PET-OMat-S (machine-learned potential) predicts that SrAu2InSn (space group Imm2) has a softest optical mode frequency at q = 0 (negative if unstable) of 12.65 cm-1.
DFT-r2SCAN predicts that CaAl2C2 (space group P-3m1) (at 2 GPa) has a softest optical mode frequency at q = 0 (negative if unstable) of 207.7 cm-1, a κ_l,avg (300 K) of 32.71 W m-1 K-1, a κ_L (⊥ c, 300 K) of 38.13 W m-1 K-1, a κ_L,c(300 K) of 21.87 W m-1 K-1 and an average lattice thermal conductivity of the isotopically pure crystal at 300 K of 33.75 W m-1 K-1.
PET-OMat-S (machine-learned potential) gives β-NiMn (+4.5% uniaxial strain along [001]) a softest optical mode frequency at q = 0 (negative if unstable) of 237.5 cm-1.
DFT-PBEsol predicts that SnGe5N8 (space group F-43m) (+1.6% biaxial strain in the (001) plane) has a softest optical mode frequency at q = 0 (negative if unstable) of 136.2 cm-1, a κ_l,avg (300 K) of 25.82 W m-1 K-1, a κ_L (⊥ c, 300 K) of 24.68 W m-1 K-1, a κ_L,c(300 K) of 28.12 W m-1 K-1 and an average lattice thermal conductivity of the isotopically pure crystal at 300 K of 26.97 W m-1 K-1.